DFT results

According to r2SCAN, Nd10S19 (space group P4_2/n, No. 86) has a ratio of bulk modulus to shear modulus of 1.83, a longitudinal sound velocity of 5.22 km s⁻¹, a transverse wave speed c_T of 2.93 km s⁻¹, a mean sound velocity v_m of 3.26 km s⁻¹, a Debye temperature of 344 K and a theoretical minimum κ_L of 0.77 W/(m K).

At the r2SCAN level, HfRhAu2 (space group Pmmn, No. 59) (remark: metallic, and in good metals electrons carry most of the heat) shows a ratio of bulk modulus to shear modulus of 3.33, a longitudinal sound velocity of 4.00 km s⁻¹, a transverse wave speed c_T of 1.85 km s⁻¹, a mean sound velocity v_m of 2.09 km s⁻¹, a Debye temperature of 243 K and a theoretical minimum κ_L of 0.65 W/(m K).